DFT-PBEsol run on scandium rhodium boride ScRh3B [Pmm2] finished: conventional cell volume (80 atoms) = 1084 Å³, volume per atom = 13.55 Å³